Calculated properties

Task: estimate the DFT-PBEsol result for Zr2Al3 [Fdd2].
Answer: unit cell volume (40 atoms) 731.6 Å³

Task: estimate the SevenNet-0 (machine-learned potential) result for LaIn2O4 [Cmcm].
Answer: unit cell volume (28 atoms) 414.7 Å³

Task: estimate the r2SCAN+rVV10 result for Co3NiH2 [P-3m1].
Answer: unit cell volume (Z = 2) 92.76 Å³

Q: What does PET-OMat-S (machine-learned potential) give for NaYbS2 [R-3m]?
A: The unit cell volume (hexagonal axes, Z = 3) is 265.8 Å³ and the volume per atom is 22.15 Å³.